vdW-DF2 predicts that fersmite (CaNb<sub>2</sub>O<sub>6</sub>) has a cell volume V of 485.6 Å³ and a number of atoms in the cell of 36.
DFT (r2SCAN) gives CdSbAs (Pna21) a cell volume V of 380.6 Å³ and a number of formula units Z of 4.
DFT (r2SCAN) gives cubic Hf<sub>2</sub>MnNi (Fm-3m) a cell volume V (Z = 4) of 251.2 Å³.
PBE+D3(BJ) gives Zr3TiS4Se4 (P3m1) a cell volume V of 266.5 Å³ and a number of formula units Z of 1.
hybrid DFT (HSE06) gives orthorhombic Zr<sub>3</sub>NiO (Cmcm) a cell volume V (Z = 4) of 318.1 Å³.
DFT (r2SCAN) predicts that tetragonal Cr<sub>2</sub>O<sub>4</sub>F (P4/n) has a cell volume V of 162.3 Å³ and a number of atoms in the cell of 14.
DFT-PBEsol gives delafossite CuInO<sub>2</sub> (R-3m) a cell volume V (hexagonal axes, 12 atoms) of 164.2 Å³ and a volume per atom of 13.69 Å³.
DFT (r2SCAN) gives rhombohedral ordered LiMgHg<sub>0.5</sub>Cd<sub>2.5</sub> (R-3m) a cell volume V (hexagonal axes, 30 atoms) of 602.1 Å³ and a volume per atom of 20.07 Å³.
rev-vdW-DF2 gives SnGeS4 (I41/a) a cell volume V of 582.8 Å³ and a number of formula units Z of 4.
DFT-PBE gives tetragonal ScLuAl<sub>2</sub>O<sub>6</sub> (P4/mmm) a cell volume V of 98.14 Å³ and a number of formula units Z of 1.
r2SCAN+rVV10 predicts that tetragonal Nb<sub>5</sub>Co (P4/mmm) has a cell volume V of 99.32 Å³ and a number of formula units Z of 1.
DFT-PBE gives orthorhombic AlSb (Immm) a cell volume V of 93.34 Å³ and a number of formula units Z of 2.